First-principles data

Within DFT-r2SCAN, Mo8Mn (space group I4/mmm) is found to have a Bader partial charge averaged over Mo sites of -0.02 e and a Bader partial charge averaged over Mn sites of 0.19 e.